DFT results

DFT-HSE06 run on hexagonal La3CrWO6S3 [P6_3/m] finished: calculated VBM–CBM gap = 2.64 eV